First-principles data

r2SCAN+SOC gives cubic Co6Y12Sb (Im-3, cubic) an yttrium orbital moment m_orb for S ∥ a of -0.003 μ_B and a cobalt orbital moment m_orb for S ∥ a of 0.043 μ_B. DFT-r2SCAN gives orthorhombic Bi2Rh2NbSc (Pmn21, orthorhombic) a band gap pressure coefficient of 1.0 meV/GPa, a theoretical band gap volume deformation potential of -0.13 eV, a theoretical aV (lowest direct gap) of -1.14 eV and a bulk modulus of 129 GPa. Stillinger-Weber (force field) gives Cd4Se3Te (Cm) a lowest zone-center optical phonon frequency (negative if imaginary) of 65.33 cm^-1. DFT-r2SCAN gives orthorhombic Ru3TiO8 (Immm, orthorhombic) a plasma energy ħω_p of 1.99 eV, a square root of the mean-square Fermi velocity of 2.82 ×10⁵ m/s, a ρ·λ of 37.6 ×10⁻¹⁶ Ω m², a minimum unscreened plasma frequency of 1.38 eV, a largest intraband plasma frequency of 2.58 eV and a ρλ product along the best axis of 25.9 ×10⁻¹⁶ Ω m². DFT-r2SCAN predicts that monoclinic Pt6FeTa2 (C2/m, monoclinic) has a theoretical band gap of 0.0 eV. DFT-r2SCAN gives tetragonal Al2CuCr (P4/mmm, tetragonal) a (ρλ)_max (worst transport axis) of 17.7 ×10⁻¹⁶ Ω m². r2SCAN+U predicts that monoclinic WCoSr2O6 has a net magnetic moment μ of 0.0 Bohr magnetons per atom. r2SCAN with HSE06 band edges predicts that Mn_Zn in tetragonal GaZn2AgSe4 (I-42m, tetragonal) (remark: further charges may be stable) has a number of unpaired electrons per defect of charge 0 of 5.